Calculated properties

1. tetragonal Zr2Ni (101)/fcc Cu (110) interface, fit 4: r2SCAN+rVV10 work of interfacial separation 3.37 J/m², shortest nearest-neighbour distance across the interface 2.41 angstrom, work function difference (Zr2Ni minus Cu) -0.919 eV